DFT results

1. Ca3In2P4 (#58), free holes: r2SCAN with spin–orbit coupling maximum S²σ/τ at room temperature for abs(S) ≥ 100 μV/K 2.9 ×10¹⁰ W/(m K² s), maximum S²σ/τ at 600 K for abs(S) ≥ 100 μV/K 14 ×10¹⁰ W/(m K² s)
2. Mg6ZrO8 (#225), negative charge carriers (e⁻): HSE06 with spin–orbit coupling maximum S²σ/τ at room temperature for abs(S) ≥ 100 μV/K 2.4 ×10¹⁰ W/(m K² s)
3. HgZnSe2 (#8), negative charge carriers (e⁻): HSE06 with spin–orbit coupling (PF/τ)_max (300 K) 1.1 ×10¹⁰ W/(m K² s), (PF/τ)_max (600 K) 3.0 ×10¹⁰ W/(m K² s), (PF/τ)_max (900 K) 5.4 ×10¹⁰ W/(m K² s)
4. pyrite-type PtBi2 (Pa-3), holes: HSE06 with spin–orbit coupling (PF/τ)_max (300 K) 6.9 ×10¹⁰ W/(m K² s), (PF/τ)_max (600 K) 13 ×10¹⁰ W/(m K² s), (PF/τ)_max (900 K) 11 ×10¹⁰ W/(m K² s)
5. La4TiO4Se4 (#12), negative charge carriers (e⁻): r2SCAN with spin–orbit coupling (remark: The undoped crystal's own electrons and holes change the coefficient by 10 μV/K or more up to 10¹⁸ per cm³ at 600 K and up to 10¹⁹ at 900 K, and the second set's often at heavier doping and lower temperature too. Those values hang on the gap, and on giving electrons and holes the same relaxation time. r2SCAN usually makes a gap too narrow. HSE06 gives these bands a gap of 1.42 eV) (PF/τ)_max (300 K) 15 ×10¹⁰ W/(m K² s)
6. BaTaF7 (#11), negative charge carriers (e⁻): r2SCAN with spin–orbit coupling (remark: The electrons are so heavy that they may hop rather than move in bands, which the calculation assumes) (PF/τ)_max (300 K) 3.0 ×10¹⁰ W/(m K² s), (PF/τ)_max (600 K) 2.1 ×10¹⁰ W/(m K² s), (PF/τ)_max (900 K) 1.6 ×10¹⁰ W/(m K² s)
7. La2Zr2O7 (#12), free holes: HSE06 with spin–orbit coupling (PF/τ)_max (300 K) 17 ×10¹⁰ W/(m K² s), (PF/τ)_max (600 K) 24 ×10¹⁰ W/(m K² s), (PF/τ)_max (900 K) 26 ×10¹⁰ W/(m K² s)
8. CaBi2Se4 (#166), free holes: HSE06 with spin–orbit coupling (PF/τ)_max (300 K) 2.6 ×10¹⁰ W/(m K² s)
9. TlNdSe2 (#166), negative charge carriers (e⁻): HSE06 (PF/τ)_max (300 K) 22 ×10¹⁰ W/(m K² s), (PF/τ)_max (600 K) 52 ×10¹⁰ W/(m K² s), (PF/τ)_max (900 K) 80 ×10¹⁰ W/(m K² s)
10. CuHg2AlTe4 (#31), free holes: r2SCAN with spin–orbit coupling (remark: The undoped crystal's own electrons and holes change the coefficient by 10 μV/K or more up to 10¹⁸ per cm³ at 600 K and up to 10¹⁹ at 900 K, and the second set's often at heavier doping and lower temperature too. Those values, of which some even have their sign reversed, hang on the gap, and on giving electrons and holes the same relaxation time. r2SCAN usually makes a gap too narrow. HSE06 gives these bands a gap of 0.80 eV) (PF/τ)_max (600 K) 13 ×10¹⁰ W/(m K² s), (PF/τ)_max (900 K) 21 ×10¹⁰ W/(m K² s)
11. CsCu2Br3 (#63), free holes: r2SCAN with spin–orbit coupling (PF/τ)_max (300 K) 5.2 ×10¹⁰ W/(m K² s), (PF/τ)_max (600 K) 8.1 ×10¹⁰ W/(m K² s), (PF/τ)_max (900 K) 8.6 ×10¹⁰ W/(m K² s)
12. Zn2TeSe (#115), free holes: r2SCAN with spin–orbit coupling (PF/τ)_max (300 K) 5.7 ×10¹⁰ W/(m K² s), (PF/τ)_max (600 K) 19 ×10¹⁰ W/(m K² s), (PF/τ)_max (900 K) 42 ×10¹⁰ W/(m K² s)
13. ReTe2 (#2), free holes: HSE06 with spin–orbit coupling (PF/τ)_max (300 K) 10 ×10¹⁰ W/(m K² s), (PF/τ)_max (600 K) 20 ×10¹⁰ W/(m K² s), (PF/τ)_max (900 K) 28 ×10¹⁰ W/(m K² s)
14. CuIrSiS4 (Imma), electrons: HSE06 with spin–orbit coupling (PF/τ)_max (300 K) 8.1 ×10¹⁰ W/(m K² s), (PF/τ)_max (600 K) 28 ×10¹⁰ W/(m K² s), (PF/τ)_max (900 K) 50 ×10¹⁰ W/(m K² s)
15. huttonite (ThSiO4), negative charge carriers (e⁻): r2SCAN with spin–orbit coupling (remark: The electrons are so heavy that they may hop rather than move in bands, which the calculation assumes) (PF/τ)_max (300 K) 5.0 ×10¹⁰ W/(m K² s), (PF/τ)_max (600 K) 4.3 ×10¹⁰ W/(m K² s), (PF/τ)_max (900 K) 3.6 ×10¹⁰ W/(m K² s)
16. Sr4MgRe2O12 (#166), free holes: HSE06 with spin–orbit coupling (PF/τ)_max (300 K) 25 ×10¹⁰ W/(m K² s), (PF/τ)_max (600 K) 37 ×10¹⁰ W/(m K² s), (PF/τ)_max (900 K) 41 ×10¹⁰ W/(m K² s)
17. layered perovskite Rb2MgF4, negative charge carriers (e⁻): HSE06 with spin–orbit coupling (PF/τ)_max (300 K) 3.0 ×10¹⁰ W/(m K² s), (PF/τ)_max (600 K) 8.2 ×10¹⁰ W/(m K² s), (PF/τ)_max (900 K) 15 ×10¹⁰ W/(m K² s)
18. Cu2ZnSnS4 (#121), free holes: HSE06 with spin–orbit coupling (PF/τ)_max (300 K) 15 ×10¹⁰ W/(m K² s), (PF/τ)_max (600 K) 44 ×10¹⁰ W/(m K² s), (PF/τ)_max (900 K) 77 ×10¹⁰ W/(m K² s)
19. CaGeO3 wollastonite (#2), negative charge carriers (e⁻): HSE06 with spin–orbit coupling (PF/τ)_max (300 K) 2.8 ×10¹⁰ W/(m K² s), (PF/τ)_max (600 K) 7.7 ×10¹⁰ W/(m K² s), (PF/τ)_max (900 K) 14 ×10¹⁰ W/(m K² s)
20. ScAlCO (R-3m), holes: HSE06 with spin–orbit coupling (PF/τ)_max (300 K) 12 ×10¹⁰ W/(m K² s), (PF/τ)_max (600 K) 23 ×10¹⁰ W/(m K² s), (PF/τ)_max (900 K) 33 ×10¹⁰ W/(m K² s)
21. K2CuP (#63), negative charge carriers (e⁻): r2SCAN with spin–orbit coupling (PF/τ)_max (300 K) 3.9 ×10¹⁰ W/(m K² s), (PF/τ)_max (600 K) 12 ×10¹⁰ W/(m K² s), (PF/τ)_max (900 K) 25 ×10¹⁰ W/(m K² s)
22. Ca3MgSe4 (P4/mmm), holes: HSE06 with spin–orbit coupling (PF/τ)_max (300 K) 5.3 ×10¹⁰ W/(m K² s), (PF/τ)_max (600 K) 12 ×10¹⁰ W/(m K² s), (PF/τ)_max (900 K) 19 ×10¹⁰ W/(m K² s)
23. Sr2ZnTe2F2 (#115), free holes: HSE06 with spin–orbit coupling maximum S²σ/τ at room temperature for abs(S) ≥ 100 μV/K 27 ×10¹⁰ W/(m K² s)
24. Na4OBr2 (#139), negative charge carriers (e⁻): r2SCAN with spin–orbit coupling (PF/τ)_max (300 K) 2.4 ×10¹⁰ W/(m K² s), (PF/τ)_max (600 K) 6.7 ×10¹⁰ W/(m K² s), (PF/τ)_max (900 K) 12 ×10¹⁰ W/(m K² s)
25. Sr3WO6 (#14), free holes: r2SCAN with spin–orbit coupling (remark: The holes are so heavy that they may hop rather than move in bands, which the calculation assumes) (PF/τ)_max (300 K) 15 ×10¹⁰ W/(m K² s), (PF/τ)_max (600 K) 16 ×10¹⁰ W/(m K² s), (PF/τ)_max (900 K) 16 ×10¹⁰ W/(m K² s)
26. Sr2ZrO4 (#55), negative charge carriers (e⁻): HSE06 with spin–orbit coupling (PF/τ)_max (300 K) 3.8 ×10¹⁰ W/(m K² s), (PF/τ)_max (600 K) 11 ×10¹⁰ W/(m K² s), (PF/τ)_max (900 K) 20 ×10¹⁰ W/(m K² s)
27. Ba3Sc(CO3)F7 (#63), free holes: HSE06 with spin–orbit coupling (remark: The holes are so heavy that they may hop rather than move in bands, which the calculation assumes) (PF/τ)_max (300 K) 1.2 ×10¹⁰ W/(m K² s), (PF/τ)_max (600 K) 0.91 ×10¹⁰ W/(m K² s), (PF/τ)_max (900 K) 1.3 ×10¹⁰ W/(m K² s)
28. Hg2CdZnS4 (I-42m), electrons: r2SCAN with spin–orbit coupling (remark: The undoped crystal's own electrons and holes change the coefficient by 10 μV/K or more up to 10¹⁸ per cm³ at 900 K, and the second set's often at heavier doping and lower temperature too. Those values hang on the gap, and on giving electrons and holes the same relaxation time. r2SCAN usually makes a gap too narrow. HSE06 gives these bands a gap of 1.38 eV) (PF/τ)_max (300 K) 1.2 ×10¹⁰ W/(m K² s), (PF/τ)_max (600 K) 3.3 ×10¹⁰ W/(m K² s), (PF/τ)_max (900 K) 6.1 ×10¹⁰ W/(m K² s)
29. Sr6TeSe2S3 (C2/m), holes: HSE06 with spin–orbit coupling (PF/τ)_max (300 K) 4.5 ×10¹⁰ W/(m K² s), (PF/τ)_max (600 K) 10 ×10¹⁰ W/(m K² s), (PF/τ)_max (900 K) 15 ×10¹⁰ W/(m K² s)
30. CaC2O4 (#53), free holes: HSE06 with spin–orbit coupling (remark: The holes are so heavy that they may hop rather than move in bands, which the calculation assumes) (PF/τ)_max (300 K) 5.1 ×10¹⁰ W/(m K² s), (PF/τ)_max (600 K) 3.9 ×10¹⁰ W/(m K² s), (PF/τ)_max (900 K) 3.3 ×10¹⁰ W/(m K² s)
31. Sr2HfS4 (#55), negative charge carriers (e⁻): HSE06 with spin–orbit coupling (PF/τ)_max (300 K) 8.0 ×10¹⁰ W/(m K² s), (PF/τ)_max (600 K) 22 ×10¹⁰ W/(m K² s), (PF/τ)_max (900 K) 35 ×10¹⁰ W/(m K² s)
32. FeGa3 (#136), negative charge carriers (e⁻): r2SCAN with spin–orbit coupling (remark: The undoped crystal's own electrons and holes change the coefficient by 10 μV/K or more up to 10¹⁹ per cm³ at 600 K and up to 10²⁰ at 900 K, and the second set's often at heavier doping and lower temperature too. Those values hang on the gap, and on giving electrons and holes the same relaxation time. HSE06 gives these bands a gap of 0.94 eV) (PF/τ)_max (300 K) 10 ×10¹⁰ W/(m K² s), (PF/τ)_max (600 K) 28 ×10¹⁰ W/(m K² s), (PF/τ)_max (900 K) 40 ×10¹⁰ W/(m K² s)